{"compound": "Li2SiSeS2", "space_group": "Cc", "method": "r2SCAN", "average volume per atom [A^3/atom]": 20.7}
{"compound": "CdAlSiN3", "space_group": "P2_1", "method": "HSEsol", "average volume per atom [A^3/atom]": 11.1}